| formula | symmetry | functional | cell volume V [Å³] | number of formula units Z |
|---|---|---|---|---|
| Al3Cl3S2Se | #31 | r2SCAN+rVV10 | 436.5 | 2 |